Calculations on ClPoSb in P63mc, no. 186 (T = 300 K) with r²SCAN+rVV10 yield a lattice thermal conductivity (kL) of 1.6 W/m-K, a lattice contribution to thermal conductivity in the isotopically pure limit of 1.6 W/m-K, a lattice thermal conductivity including grain-boundary scattering (100 nm grains) of 1.3 W/m-K, a lattice thermal diffusivity of 1.3 mm²/s, a CV of 1.28 MJ/(m³ K) and a specific-heat-weighted anharmonic phonon linewidth in percent of frequency of 4.1.